[HSE06] monoclinic KGW: computed bandgap = 4.7 eV; vs lab value: band gap = 4.3 eV (single crystal)
[r2SCAN + spin-orbit coupling] Al2SbAs (P-4m2), holes (remark: The undoped crystal's own electrons and holes change the coefficient by 10 μV/K or more up to 10¹⁸ per cm³ at 900 K, and the second set's often at heavier doping and lower temperature too. Those values hang on the gap, and on giving electrons and holes the same relaxation time. r2SCAN usually makes a gap too narrow. HSE06 gives these bands a gap of 1.14 eV): (PF/τ)_max (300 K) = 6.8 ×10¹⁰ W/(m K² s), (PF/τ)_max (600 K) = 26 ×10¹⁰ W/(m K² s), (PF/τ)_max (900 K) = 58 ×10¹⁰ W/(m K² s)
[r2SCAN] Nb5Zn (#123): perceptual lightness L* = 83, CIELAB a* (+ red, − green) = 0.00, CIELAB b* (+ yellow, − blue) = 5, C* = 5
[r2SCAN+rVV10] C14H8O4 (#14): first-neighbor distance r(H–O) = 1.00 angstrom, first-neighbor distance r(C–H) = 1.08 angstrom, first-neighbor distance r(C–O) = 1.24 angstrom, C–C nearest-neighbor distance = 1.38 angstrom